Simulation summary

[r2SCAN] BaLa2O4 [Fd-3m]: r2SCAN-BTE κl ∥ a at 600 K = 3.50 W/mK, lattice thermal cond. κ_latt ∥ b (T = 600 K, r2SCAN, Boltzmann eq.) = 3.50 W/mK, κph ∥ c (600 K, BTE, r2SCAN) = 3.50 W/mK, MFP below which phonons contribute 50% of κ_lat at 600 K (r²SCAN, BTE) = 45.2 nm, Tr(κL)/3 of the isotopically pure material at 600 K (BTE, r2SCAN functional) = 3.51 W/mK, four-phonon scattering fraction for heat-carrying modes at 600 K from the Boltzmann transport equation with r2SCAN = 8.1 %